Q: What does r2SCAN give for Sc₂AlB₆ [Pbam, no. 55]?
A: The shear modulus of elasticity is 181 GPa, the elastic modulus (E) is 416 GPa, the Poisson ratio is 0.15, the mass per unit volume is 3.53 g/cm^3, the bulk modulus is 195 GPa and the universal elastic anisotropy (AU) is 0.43.

Task: estimate the HSE06+D3 result for InBrI₂ [P-1, no. 2].
Answer: lowest q = 0 optical phonon frequency ν_opt (minus sign if imaginary) 20.18 cm^-1